DFT results

Task: estimate the vdW-DF result for SrAu₂ (space group P6/mmm, #191) (remark: without LO-TO splitting).
Answer: highest optical phonon frequency at Γ 113 cm^-1

Task: estimate the r²SCAN result for Ta3Si (space group P42/n) (remark: without LO-TO splitting).
Answer: highest optical phonon frequency at Γ 431 cm^-1

Task: estimate the GGA-PBEsol result for ZrAuCu₄ (space group F4̄3m, #216) ((111) biaxial strain, ε = -1.6%) (remark: without LO-TO splitting).
Answer: highest optical phonon frequency at Γ 353 cm^-1

Task: estimate the WC result for InSnSb (space group P63mc) (remark: without LO-TO splitting).
Answer: highest optical phonon frequency at Γ 131 cm^-1